PBE0 predicts that cubic K2LiAlF6 (Fm-3m) has a net magnetic moment of 0.00 μB/formula unit.
r2SCAN+rVV10 predicts that PdHf2Te2 (I4/mmm) (remark: the magnetic order is undecided) has a net magnetic moment of 0.00 μB/formula unit.